r2SCAN predicts that La8MgCu2 (space group C2/m, no. 12) has a convex hull distance ΔE_hull of 29 meV atom⁻¹, a crystal binding energy relative to isolated atoms of 3.79 eV per atom, a density of states at the Fermi level of 0.97 per eV per atom, a bare electronic specific heat coefficient γ of 25.2 mJ/(mol K²) and a density ρ of 6.07 g/cm3. PBEsol+DMFT predicts that TiVN (space group P2_1/c, no. 14) has an electronic heat capacity coefficient of 4.671 mJ/(mol K²). r2SCAN gives TiNi6In (space group P-6m2, no. 187) a convex hull distance ΔE_hull of 85 meV atom⁻¹, a crystal binding energy relative to isolated atoms of 4.58 eV per atom, a density of states at the Fermi level of 0.67 per eV per atom, a bare electronic specific heat coefficient γ of 12.64 mJ/(mol K²) and a density ρ of 8.89 g/cm3. PBEsol+DMFT predicts that LaRu2Sb2 (space group I4/mmm) has an electronic heat capacity coefficient of 7.745 mJ/(mol K²). r²SCAN, harmonic, at constant volume predicts that TaMo2 (space group I4/mmm, no. 139) has a constant-volume heat capacity at 298 K (r2SCAN, harmonic approximation) of 69.6 J/(mol K). r2SCAN gives YAu2Al (space group P6_3/mmc, no. 194) a convex hull distance ΔE_hull of 16 meV atom⁻¹, a crystal binding energy relative to isolated atoms of 4.46 eV per atom, a density of states at the Fermi level of 0.47 per eV per atom, a bare electronic specific heat coefficient γ of 4.40 mJ/(mol K²), a density ρ of 10.55 g/cm3 and a heat of formation with spin-orbit effects included of -0.852 eV per atom. Experimentally, EuB6 (Pm-3m) has a density of 4.938 g/cm³ (300 K, X-ray). r2SCAN predicts that EuB6 (space group Pm-3m, no. 221) has a convex hull distance ΔE_hull of 0.0 meV atom⁻¹, a crystal binding energy relative to isolated atoms of 6.17 eV per atom, a density of states at the Fermi level of 0.27 per eV per atom, a bare electronic specific heat coefficient γ of 4.48 mJ/(mol K²) and a density ρ of 5.03 g/cm3. PBEsol+DMFT predicts that Ti5WRu4 (space group P4/mmm) (at 8 GPa) has an electronic heat capacity coefficient of 12.81 mJ/(mol K²).